Formula & Functional & Remark & φ$_{Bp}$ [eV] \\
\hline
crystalline HfTiN$_{2}$/amorphous Al$_{2}$O$_{3}$ gate stack, with 2 interfacial O atoms per nm² & r2SCAN with HSE06 band edges & a learned potential made the glass; doubtful & 4.009 \\